First-principles data

Formula & Space group & System & Theory & Remark & Result \\
\hline
TeSeO & #11 & - & HSE06+SOC & - & σ/τ (undoped, best-conducting axis, 900 K) 0.00024 ×10¹⁸ per Ω m s; second-highest principal conductivity over scattering time at 900 K without doping 7.1e-05 ×10¹⁸ per Ω m s; σ$_3$/τ (undoped, 900 K) 3.4e-05 ×10¹⁸ per Ω m s \\
GeSb$_2$Se$_4$ & - & atomically thin sheet & HSE & - & calculated direct band gap 0.646 eV \\
FeMgBiO$_5$ & #14 & - & r2SCAN+U & - & electron effective mass along b 0.40 mₑ; effective mass of electrons normal to the (100) plane 0.63 mₑ; electron effective mass along the c axis 0.77 mₑ \\
catamarcaite Cu$_6$GeWS$_8$ & - & - & r²SCAN & - & one-dimensional rms displacement of Cu atoms at 0 K 0.050 Å; one-dimensional rms displacement of Ge atoms at 0 K 0.040 Å; one-dimensional rms displacement of W atoms at 0 K 0.031 Å; one-dimensional rms displacement of S atoms at 0 K 0.049 Å \\
strontium trisulfide & #113 & - & r2SCAN+SOC & - & a-axis Seebeck coefficient α$_a$ (undoped, T = 900 K) -431 μV K⁻¹; thermopower S (undoped, c direction, 900 K) -506 μV K⁻¹ \\
C14H10ClNO2 & Cc & - & r2SCAN+rVV10 & - & unsigned quadrupole coupling constant (QCC) of Cl 68.7 MHz; frequency of the uppermost Cl NQR line 34.4 MHz \\
GaK$_3$S$_3$ & #12 & - & HSE & - & calculated VBM–CBM gap 3.85 eV \\
SrLaSbTe & R3m & O on Sb's site, in the growth that favours it most & r2SCAN+rVV10 with HSE06 band edges & - & formation energy at the VBM for charge state +1 0.32 eV; formation energy at the VBM for charge state 0 1.22 eV \\
Pd$_8$SiSb$_2$ & #12 & - & r²SCAN & - & shear modulus 26.3 GPa; elastic modulus (E) 74.7 GPa; Poisson's coefficient ν 0.42; ρ 10.5 g cm⁻³; K 151 GPa; A^U 2.2 \\
Mg$_6$Ba$_4$F$_{19}$ & #197 & - & r²SCAN & - & V$_{zz}$(Ba) 5.22 ×10²¹ V/m²; asymmetry parameter of the electric field gradient at Ba 0.00; unsigned quadrupole coupling constant (QCC) of Ba 29.8 MHz; frequency of the uppermost Ba NQR line 14.9 MHz; V$_{zz}$(Mg) 0.25 ×10²¹ V/m²; asymmetry parameter of the electric field gradient at Mg 0.28 \\
MgLi$_2$Br$_4$ & #65 & hole transport & r2SCAN+SOC & - & maximum power factor divided by relaxation time at 300 K 13 ×10¹⁰ W/(m K² s); maximum power factor divided by relaxation time at 600 K 30 ×10¹⁰ W/(m K² s); maximum power factor divided by relaxation time at 900 K 44 ×10¹⁰ W/(m K² s) \\
BiCdCsCl$_6$ & #149 & - & GGA-PBEsol & - & calculated direct band gap 4.062 eV \\
beta-silicon nitride & - & silicon-site vacancy neighboring phosphorus incorporated on the silicon sublattice & HSE & the host may rearrange around P_Si–v_Si(0); P_Si–v_Si can rearrange into a lower defect & net spin moment at charge 0 1 μB \\
Ga$_2$SbAs & #46 & - & GGA-PBEsol & doubtful: a label or description may not fit the structure that was computed & energy relative to the ordered Cmmm structure 14.46 meV atom⁻¹ \\
Ga$_3$Cu$_5$ & #65 & - & r²SCAN & - & unscreened free-carrier plasma energy ħω_p 8.21 eV; lowest principal unscreened plasma frequency 7.87 eV; lowest-energy plasmon 15.51 eV; Q$_{LSP}$ (−ε′/ε″) at 633 nm 1.2; absorptance averaged over the solar spectrum in the opaque limit 22 %; luminous transmittance T$_{lum}$ for a 10 nm thin film 25 % \\
Ba3MnSn2O9 & P-3m1 & at 600 K & r2SCAN+U & - & median mean free path of heat-carrying phonons 21 nm; median velocity of the phonons responsible for heat conduction 3.3 km/s; thermal-conductivity-weighted median phonon lifetime 5.7 ps \\
La$_2$N$_2$Se & #15 & calculated at 300 K & r²SCAN & - & intragrain lattice thermal conductivity along a for a grain size of 100 nm 2.2 W/m·K; grain-interior phonon thermal conductivity parallel to b at 100 nm grain size 2.5 W/m·K; intragrain lattice thermal conductivity along c for a grain size of 100 nm 2.3 W/m·K \\
Ga$_2$Au$_4$Ag$_3$ & #12 & - & r²SCAN & - & interband ε$_2$ at 0.5 eV 75; interband ε$_2$ at 0.75 eV 60; interband ε$_2$ at 1 eV 40; interband ε$_2$ at 1.25 eV 32; interband ε$_2$ at 1.5 eV 22; interband ε$_2$ at 2 eV 9.2 \\
PdIr$_4$B$_4$ & #2 & - & r²SCAN & - & interband ε$_2$ at 3 eV 13; interband ε$_2$ at 5 eV 9.9 \\
Sc$_3$BiTe$_2$ & #71 & - & r2SCAN+rVV10 & - & total DOS at the Fermi energy calculated with SOC 0.62 per eV per atom \\
BaI2O6 & C2/c & Cl substituting for O (site 3 of 3), 1 in 24 & HSE & - & calculated widest gap in the density of states around E$_F$ 1.672 eV; calculated HOMO-LUMO gap 1.549 eV; net spin magnetization integrated over the cell 1 μB; highest spin magnetic moment among all atomic sites 0.149 μB \\
Cu12Ga5Al7S24 & P1 & - & the study of doping limits (r2SCAN, against HSE06's band edges) & - & p-type Fermi-level pinning energy above the valence-band maximum -0.20 eV; upper limit of the Fermi level under n-type doping, measured down from the CBM 1.15 eV \\
Al$_5$Zn$_6$Ag & #12 & - & r²SCAN & - & interband ε$_2$ at 3 eV 12; interband ε$_2$ at 5 eV 1.9 \\
c-indium(III) oxide & - & indium-site vacancy neighboring hafnium incorporated on the indium sublattice & HSE & - & metastable transition level ε(0/−) measured from the VBM 1.91 eV; metastable transition level ε(0/−) measured down from the CBM 0.69 eV; metastable transition level ε(−/2−) measured from the VBM 1.48 eV; metastable transition level ε(−/2−) measured down from the CBM 1.12 eV \\